First-principles data

Within MACE-MPA-0 (machine-learned potential), Sc<sub>4</sub>PdAg in Cmmm, orthorhombic is found to have a formation energy from the elements of -0.34 eV per atom.
Within r2SCAN+rVV10, SmYS<sub>2</sub>Cl<sub>2</sub> in Pmm2, orthorhombic is found to have a formation energy from the elements of -2.53 eV per atom.
Within r2SCAN+rVV10, C14H8CuN4S2 in C2/c is found to have a formation energy from the elements of 0.06 eV per atom.
Within r2SCAN meta-GGA, cadmium chromate in Cmcm, orthorhombic is found to have a formation energy from the elements of -1.71 eV per atom.